1. SnGe5Se5Te [P3m1], at 1.5 GPa: HSE06 theoretical smallest direct gap 0.581 eV
2. ordered In0.25Ga0.25Al0.5N [P-42m], at 2.5 GPa: SOGGA11-X theoretical smallest direct gap 5.157 eV
3. ordered In0.6Ga0.2Al0.2Sb [R3m], +4.5% shear strain between [0001] and [1-100]: HSE12s+SOC (remark: doubtful: the gap is so narrow that the bands may be crossed or inverted) theoretical smallest direct gap 0.096 eV
4. Mo3S4Se2 [Cm], at 4 GPa: GFN1-xTB (tight binding) theoretical smallest direct gap 1.447 eV
5. PtSe2 [P21/c]: HSE06 theoretical smallest direct gap 1.996 eV
6. Pd3PtAg2S6 [P-3m1], at 8 GPa: r2SCAN theoretical smallest direct gap 0.526 eV
7. Ag2CdSiS3Te [Cm], +0.8% biaxial strain in the (001) plane: HSE06 theoretical smallest direct gap 1.729 eV, hole mass (harmonic mean over directions) 0.791 m_e, energy relative to the unstrained cell 0.499 meV/atom, mean in-plane stress, positive in tension 0.451 GPa
8. Al2AsBi [R3m], on the lattice of Al2AsSb: HSE06 theoretical smallest direct gap 0.607 eV